{"formula": "C6O3N6", "sg": "P63/m", "xc": "GW (G₀W₀@r²SCAN)", "calculated VBM–CBM gap [eV]": 7.05}